We ran DFT-r2SCAN on HgCd4O5 (space group C2/m) and found that its shear modulus μ is 38.6 GPa, its E-modulus is 106 GPa, its lateral contraction ratio ν is 0.38, its density is 9.12 g/cm^3, its bulk modulus under hydrostatic loading is 145 GPa and its universal anisotropy index A^U is 0.26.
We ran r²SCAN+rVV10 on tetragonal Cu2GaAlTe4(103) (space group I-42m) (terminated by half a plane of Cu, with Te and Al beneath, from the bulk band edges) and found that its surface electron affinity χ is 4.20 eV.
We ran HSE06@PBE on hexagonal YAuO2 (space group P63/mmc) (-3% strain applied along the [11-20] axis) and found that its calculated minimum direct band gap is 3.358 eV.
When an ultrathin sheet of ordered GaTe0.5Se0.5 (180°-twisted bilayer with Se in the hollow position) is calculated with rev-vdW-DF2, the calculated VBM–CBM gap is 0.81 eV.